{"formula": "cubic cobalt diselenide", "xc": "rVV10", "magnetic moment [μB/formula unit]": 0.95}
{"formula": "La2MnGaO6", "sg": "I4/m", "xc": "GGA-PBE", "magnetic moment [μB/formula unit]": 4.0}
{"formula": "LiY2B6", "sg": "P2/m", "xc": "r²SCAN", "magnetic moment [μB/formula unit]": 0.00}
{"formula": "Sr8Y3Cu8ScNb4O32", "sg": "No. 1", "xc": "r2SCAN+U", "magnetic moment [μB/formula unit]": 0.00}
{"formula": "CoAlNO", "sg": "No. 26", "xc": "LDA", "remark": "not the ground state", "magnetic moment [μB/formula unit]": 2.98}
{"formula": "Ba3PbMn4O12", "sg": "P-3m1", "xc": "GGA-PBE", "remark": "not the ground state", "magnetic moment [μB/formula unit]": 12.0}
{"formula": "Ba3HfSe5", "sg": "No. 15", "xc": "r²SCAN", "magnetic moment [μB/formula unit]": 0.00}
{"formula": "Dy2Au2Sn", "sg": "No. 136", "xc": "r²SCAN", "remark": "4f moments left out", "magnetic moment [μB/formula unit]": 0.00}
{"formula": "HfVN2", "sg": "No. 40", "xc": "r²SCAN", "remark": "another spin order may be lower", "magnetic moment [μB/formula unit]": 0.95}
{"formula": "HfTi2Mo3C6", "sg": "No. 160", "xc": "r²SCAN", "magnetic moment [μB/formula unit]": 0.00}
{"formula": "Ti2FeRu3Rh2B2", "sg": "No. 55", "xc": "r²SCAN", "magnetic moment [μB/formula unit]": 0.00}
{"formula": "PrPdSn", "sg": "No. 189", "xc": "r²SCAN", "remark": "4f moments left out", "magnetic moment [μB/formula unit]": 0.00}
{"formula": "RuPo2", "sg": "No. 58", "xc": "r²SCAN", "magnetic moment [μB/formula unit]": 0.00}
{"formula": "Ni6PdPt", "sg": "P4/mmm", "xc": "GGA-PBE", "magnetic moment [μB/formula unit]": 4.99}
{"formula": "Ba24In16GaP31", "sg": "P1", "xc": "HSEsol", "magnetic moment [μB/formula unit]": 0.00}
{"formula": "ScIr2Co", "sg": "No. 12", "xc": "r2SCAN+rVV10", "remark": "another spin order may be lower", "magnetic moment [μB/formula unit]": 2.29}
{"formula": "Ti3Ni7", "sg": "No. 12", "xc": "OFR2", "magnetic moment [μB/formula unit]": 0.00}
{"formula": "LiNiGa4", "sg": "I4/mcm", "xc": "GGA-PBE", "magnetic moment [μB/formula unit]": 0.00}
{"formula": "Pt2MnSi", "sg": "No. 47", "xc": "r²SCAN", "magnetic moment [μB/formula unit]": 0.00}
{"formula": "Co3Pt2Pd3", "sg": "P4mm", "xc": "rSCAN", "remark": "another spin order may be lower", "magnetic moment [μB/formula unit]": 7.74}
{"formula": "Bi16Sc15MoO48", "sg": "No. 146", "xc": "r²SCAN", "remark": "the magnetic order is undecided", "magnetic moment [μB/formula unit]": 3.00}
{"formula": "Heusler LuAu2In", "xc": "GGA-PBE", "magnetic moment [μB/formula unit]": 0.00}
{"formula": "Rb4Au3", "sg": "No. 220", "xc": "r²SCAN", "magnetic moment [μB/formula unit]": 0.00}
{"formula": "BaReO3Cl3", "sg": "P1", "xc": "r²SCAN", "magnetic moment [μB/formula unit]": 0.00}
{"formula": "Na2HfTeO6", "sg": "P21/c", "xc": "r²SCAN", "magnetic moment [μB/formula unit]": 0.00}
{"formula": "KMn3O6", "sg": "Cm", "xc": "r²SCAN", "magnetic moment [μB/formula unit]": 0.00}
{"formula": "Rb2PdGeO4", "sg": "No. 2", "xc": "r²SCAN", "magnetic moment [μB/formula unit]": 0.00}
{"formula": "HgZn2Ge3I12", "sg": "No. 6", "xc": "r²SCAN", "magnetic moment [μB/formula unit]": 0.00}
{"formula": "Cu2ZnSiTe3S", "sg": "No. 8", "xc": "r²SCAN", "magnetic moment [μB/formula unit]": 0.00}
{"formula": "MoSi3", "sg": "No. 57", "xc": "r²SCAN", "magnetic moment [μB/formula unit]": 0.00}
{"formula": "FeIn5", "sg": "No. 140", "xc": "HSE12", "remark": "another spin order may be lower", "magnetic moment [μB/formula unit]": 2.93}
{"formula": "MnAl", "sg": "P4/mmm", "xc": "GGA-PBEsol", "remark": "other calculations of this phase find no net moment", "magnetic moment [μB/formula unit]": 2.26}